Computed values

Cu1 Nb1 Re2 S4 (P-1); PBE; unit cell volume: 280.0 Å³; number of formula units Z: 2; volume per atom: 17.50 Å³